{"formula": "Ag8Mg16InAl7Te32", "sg": "I-42m, no. 121", "xc": "HSEsol", "conventional cell volume (128 atoms) [Å³]": 4050, "volume per atom [Å³]": 31.64}